| Crystal | Space group | Method | Result |
|---|---|---|---|
| MnGa4 | Im-3m | r2SCAN+rVV10 | unit cell volume (10 atoms) 170.7 Å³ |
| baddeleyite-type NbNO | - | DFT (PBEsol) | volume of the unit cell 126.7 Å³; number of formula units Z 4 |